DFT results

When CeNpSbN2 [I4mm, tetragonal] is calculated with r²SCAN, the unit cell volume is 200.2 Å³ and the number of formula units Z is 2.
We ran MACE-MPA-0 (machine-learned potential) on TiO2(B) and found that its unit cell volume is 295.3 Å³, its number of formula units Z is 8 and its volume per atom is 12.31 Å³.
When CrPdAg2 [P4/mmm, tetragonal] is calculated with SevenNet-l3i5 (machine-learned potential) (remark: doubtful: it relaxed to a cell whose proportions differ from the given one's by over 8%), the conventional cell volume (Z = 1) is 67.74 Å³.
When MgAl2HfO6 [R3, rhombohedral] is calculated with HSE06, the volume of the conventional unit cell (hexagonal axes) is 289.8 Å³ and the number of formula units Z is 3.
We ran CHGNet 0.3.0+D3(BJ) (machine-learned potential) on Mo3WSe8 [Pmm2, orthorhombic] and found that its unit cell volume (12 atoms) is 238.0 Å³.
When La3Sc2GaTe9 [P31m, trigonal] is calculated with PBE+D3(BJ), the conventional cell volume is 553.6 Å³ and the number of atoms in the cell is 15.
We ran r2SCAN+rVV10 on C14H30O22S2Zn [P-1, triclinic] and found that its unit cell volume is 623.1 Å³ and its number of atoms in the cell is 69.
When KNa2Zn3Sb3 [P-62m, hexagonal] is calculated with HSEsol, the volume of the unit cell (Z = 1) is 255.4 Å³.
When Lu2Mn3Fe [R-3m] is calculated with r²SCAN (remark: doubtful), the unit cell volume (hexagonal axes) is 332.0 Å³ and the number of formula units Z is 3.
When InAl4As4Sb [Cm, monoclinic] is calculated with LAK, the unit-cell volume is 523.3 Å³ and the number of atoms in the cell is 20.
When NiIrGe [P4/nmm, tetragonal] is calculated with SevenNet-l3i5 (machine-learned potential), the volume of the conventional unit cell (Z = 2) is 80.88 Å³.
We ran rev-vdW-DF2 on geversite (PtSb2) and found that its unit cell volume (Z = 4) is 278.0 Å³.